Simulation summary

Within r²SCAN, Ga4Mg2Ca (C2/c) is found to have an elastic constant C46 of -0.7 GPa.